DFT results

Bi2B8O15 in P-1, triclinic by G₀W₀@r²SCAN (with r²SCAN's spin-orbit coupling added) → theoretical spin-orbit-corrected G0W0 minimum direct gap 6.44 eV, lowest direct bandgap relative to the fundamental bandgap (one-shot GW with spin-orbit interaction) 0.27 eV
LuMg2SbO6 in R3, rhombohedral by G₀W₀@r²SCAN (with r²SCAN's spin-orbit coupling added) → theoretical spin-orbit-corrected G0W0 minimum direct gap 6.11 eV, lowest direct bandgap relative to the fundamental bandgap (one-shot GW with spin-orbit interaction) 0.13 eV
Ba2SiTe4 in P21/m by G₀W₀@r²SCAN (with r²SCAN's spin-orbit coupling added) → theoretical spin-orbit-corrected G0W0 minimum direct gap 2.22 eV, lowest direct bandgap relative to the fundamental bandgap (one-shot GW with spin-orbit interaction) 0.05 eV